Simulation summary

Formula; Space group; Functional; Result
(H3O)2MgZr2(SO4)6·2H2O; P1; r2SCAN+rVV10; "in-plane electron effective mass 39 m0; density of states effective mass for electrons 18 m0; effective density of states at the conduction band edge at room temperature 1.9e+21 cm^-3; ΔE to next CB 0.23 eV; valence band DOS mass 25 m0; valence-band effective DOS at room temperature 3.1e+21 cm^-3"
monoclinic PdSO3; C2/m, #12; r2SCAN+rVV10; "in-plane electron effective mass 0.90 m0; density of states effective mass for electrons 1.8 m0; effective density of states at the conduction band edge at room temperature 6.3e+19 cm^-3; ΔE to next CB 1.03 eV; hole eff. mass 2.2 m0; in-plane mh* 1.5 m0"
α-Cu(H2PO2)2; -; r2SCAN+rVV10; "in-plane electron effective mass 11 m0; density of states effective mass for electrons 9.6 m0; effective density of states at the conduction band edge at room temperature 7.5e+20 cm^-3; splitting between the lowest CB and the next like-spin CB 0.00 eV; energy distance to the bottom of the conduction band of opposite spin 3.43 eV; hole eff. mass 7.0 m0"
AcTeI; Pmmn; r2SCAN+rVV10; "in-plane electron effective mass 0.66 m0; density of states effective mass for electrons 0.69 m0; effective density of states at the conduction band edge at room temperature 1.4e+19 cm^-3; ΔE to next CB 0.43 eV; hole eff. mass 0.43 m0; in-plane mh* 0.28 m0"